1. MoSTe, 2D sheet, double layer, 180° relative rotation, S facing a hollow of the other layer: PBE+D3(BJ) interlayer binding energy of the bilayer 0.528 J m-2